First-principles data

Crystal	Symmetry	Theory	Result
PtTa	Cmcm	PBEsol	cell volume V (8 atoms) 130.7 Å³; volume per atom 16.33 Å³
AlCuMo2	P4/mmm	HSE03	volume of the conventional unit cell (4 atoms) 57.44 Å³